First-principles data

crystal	symmetry	system	functional	remark	result
epsilon-SnCu3	Pmmn	dilute limit of Mn doping	r²SCAN	it replaces Sn	dissolution energy at saturation 0.26 eV; change in volume on solute incorporation -6.0 Å³ per solute atom; solute magnetic moment 4.1 Bohr magnetons
MnFe6Ga6	Immm	dilute Cu solute	r²SCAN	it replaces Fe	dissolution energy at saturation 0.53 eV; change in volume on solute incorporation 1.6 Å³ per solute atom
Ru3Mo	P-6m2	dilute limit of Cu doping	r²SCAN	it replaces Mo	dissolution energy at saturation 0.01 eV; change in volume on solute incorporation -3.6 Å³ per solute atom
HfTe3	P21/m	dilute In solute	r2SCAN+rVV10	it replaces Hf	dissolution energy at saturation 1.19 eV; change in volume on solute incorporation 13.0 Å³ per solute atom
B2 WTa	-	dilute limit of Al doping	r²SCAN	it replaces W	dissolution energy at saturation 0.35 eV; change in volume on solute incorporation 0.3 Å³ per solute atom
fluorite-type NiSi2	-	dilute limit of Al doping	r²SCAN	it replaces Si	dissolution energy at saturation -0.17 eV; change in volume on solute incorporation 0.1 Å³ per solute atom
Zr3Te	I-4	dilute Al solute	r²SCAN	it replaces Te	dissolution energy at saturation -0.07 eV; change in volume on solute incorporation -3.1 Å³ per solute atom
PtSc3Si3	Pnma	dilute B(Si) center	r²SCAN	-	dissolution energy at saturation 0.64 eV; change in volume on solute incorporation -9.1 Å³ per solute atom
Ti4AlN3	P63/mmc	dilute limit of Cu doping	r²SCAN	it replaces Al	dissolution energy at saturation 0.65 eV; change in volume on solute incorporation -1.0 Å³ per solute atom